{"formula": "tetragonal ZrTi₃Cu₂(0 0 1) slab", "sg": "No. 99", "case": "Ti termination above Ti and Cu", "xc": "DFT (r2SCAN)", "work function Φ [eV]": 3.55}
{"formula": "orthorhombic Sc₃Ni₂Si₃(0 0 1) slab", "sg": "No. 63", "case": "ScSi termination above Sc", "xc": "DFT (r2SCAN)", "work function Φ [eV]": 3.62}
{"formula": "rhombohedral Ti₅Si(022̄1) slab", "sg": "No. 155", "xc": "DFT (r2SCAN)", "work function Φ [eV]": 3.66}
{"formula": "tetragonal Ta₅Ni₂C₅(1 1 0) slab", "sg": "No. 139", "case": "ISPIN = 1", "xc": "DFT (r2SCAN)", "work function Φ [eV]": 3.87}
{"formula": "orthorhombic MnFe₂(0 1 1) slab", "sg": "No. 63", "xc": "DFT (r2SCAN)", "work function Φ [eV]": 4.33}
{"formula": "Ir3Si2", "sg": "P-3m1", "case": "(0001) surface", "xc": "DFT (r2SCAN)", "work function Φ [eV]": 5.23}
{"formula": "tetragonal Mg₂LaPt₂(1 0 0) slab", "sg": "No. 139", "case": "film thickness 4.1 Å", "xc": "r²SCAN+SOC", "work function Φ [eV]": 3.40}
{"formula": "WN2", "sg": "P6422", "case": "(11-20) surface, 12.6 Å film", "xc": "DFT (PBEsol)", "work function Φ [eV]": 5.27}
{"formula": "monoclinic Cu₂HgGeSe₃S(1 1 0) slab", "sg": "No. 8", "case": "Se termination above Cu and S", "xc": "DFT (r2SCAN)", "work function Φ [eV]": 5.86}
{"formula": "Y₃Zn₂Ga", "case": "(110) surface slab, ca. 8 Å thick, outermost gallium exchanged for aluminum", "xc": "DFT (r2SCAN)", "work function Φ [eV]": 3.76}
{"formula": "rhombohedral ZrInSeS(112̄0) slab", "sg": "No. 160", "case": "film thickness 5.4 Å", "xc": "optB86b-vdW", "work function Φ [eV]": 4.26}
{"formula": "rhombohedral Ca₃RuO₆(101̄1) slab", "sg": "No. 148", "case": "O termination above Ca", "xc": "DFT (r2SCAN)", "work function Φ [eV]": 4.80}
{"formula": "tetragonal MgHfBi(1 0 0) slab", "sg": "No. 129", "case": "film thickness 10.8 Å", "xc": "HISS+SOC", "work function Φ [eV]": 3.99}
{"formula": "hexagonal YCo₃Ni₂(112̄0) slab", "sg": "No. 191", "xc": "DFT (r2SCAN)", "work function Φ [eV]": 3.88}
{"formula": "trigonal Fe₂Co₃Ga(101̄0) slab", "sg": "No. 164", "case": "film thickness 6.9 Å", "xc": "DFT (PBEsol)", "work function Φ [eV]": 4.57}
{"formula": "orthorhombic ScPtCd(1 3 0) slab", "sg": "No. 63", "xc": "DFT (r2SCAN)", "work function Φ [eV]": 3.78}